First-principles data

When a configurationally random alloy of (Gd$_{x}$La$_{1-x}$)$_{2}$CuO$_{4}$ (x = 0.25) (#139) is calculated with r2SCAN, the mean sizes of spin moments in atomic spheres (Gd) is 6.85 μB and the mean sizes of spin moments in atomic spheres (Cu) is 0.48 μB.
We ran r2SCAN on a configurationally random alloy of Mg$_{x}$Mn$_{1-x}$CuSb (x = 0.75) (#216) and found that its mean sizes of spin moments in atomic spheres (Mn) is 4.22 μB.
We ran r2SCAN on a configurationally random alloy of Cu$_{2}$Zn$_{0.25}$Mn$_{0.75}$SiSe$_{4}$ (#31) and found that its mean sizes of spin moments in atomic spheres (Mn) is 4.26 μB.
We ran r2SCAN on a configurationally random alloy of Gd$_{2}$Ti$_{1.5}$Ru$_{0.5}$O$_{7}$ (#227) and found that its mean sizes of spin moments in atomic spheres (Gd) is 6.82 μB and its mean sizes of spin moments in atomic spheres (Ru) is 1.20 μB.
We ran r2SCAN+U on a configurationally random alloy of Mo$_{x}$Rh$_{1-x}$O$_{2}$ (x = 0.5) (#136) and found that its mean sizes of spin moments in atomic spheres (Mo) is 0.86 μB, its mean sizes of spin moments in atomic spheres (Rh) is 0.17 μB and its mean sizes of spin moments in atomic spheres (O) is 0.06 μB.
We ran r2SCAN on a configurationally random alloy of (Gd$_{x}$Bi$_{1-x}$)$_{2}$Sn$_{2}$O$_{7}$ (x = 0.375) (#227) (remark: The cell didn't keep the structure that is given, since the atoms of one kind of site moved 0.25 Å together, so its values are those of a distorted form) and found that its mean sizes of spin moments in atomic spheres (Gd) is 6.85 μB.
When a random alloy of Al0.25Mn0.75B2 (P6/mmm) is calculated with r2SCAN, the mean sizes of spin moments in atomic spheres (Mn) is 3.03 μB.
We ran r2SCAN+U on a random alloy of NiW0.125Mo0.875O4 (P2/c) and found that its mean sizes of spin moments in atomic spheres (Ni) is 1.69 μB.
We ran r2SCAN+U on a random alloy of Ni0.75Mn0.25MoO4 (P2/c) and found that its mean sizes of spin moments in atomic spheres (Ni) is 1.69 μB and its mean sizes of spin moments in atomic spheres (Mn) is 4.04 μB.
We ran r2SCAN+U on a configurationally random alloy of Ni$_{x}$Ca$_{1-x}$Nb$_{2}$O$_{6}$ (x = 0.667) (#60) and found that its mean sizes of spin moments in atomic spheres (Ni) is 1.71 μB.
When a configurationally random alloy of LaV$_{x}$Sc$_{1-x}$O$_{3}$ (x = 0.625) (#14) is calculated with r2SCAN+U, the mean sizes of spin moments in atomic spheres (V) is 1.49 μB.